Computed values

formula, symmetry, system, functional, result
Nb, -, "+1.5% biaxial strain in the (001) plane, other dimensions held", optB86b-vdW, basal-plane ρλ 3.945 10⁻¹⁶ Ω m²; ρλ along the c-axis 3.874 10⁻¹⁶ Ω m²
hcp Hf, P63/mmc, -, r2SCAN meta-GGA, density of states within about 0.2 eV of the Fermi energy 0.658 states/eV per atom; mean magnitude of the group velocity on the Fermi surface 4.647 10⁵ m/s
hexagonal close-packed Re, -, +1.2% biaxial strain in the (0001) plane, DFT (PBEsol), ρλ along the c-axis 4.550 10⁻¹⁶ Ω m²; strain energy Es 9.808 meV per atom; mean in-plane normal stress in the tension-positive convention 8.370 GPa
magnesium zinc oxide (Mg₂ZnO₃), I4/mmm, +1.5% biaxial strain in the (001) plane, PBE+D3(BJ), calculated VBM–CBM gap 2.39 eV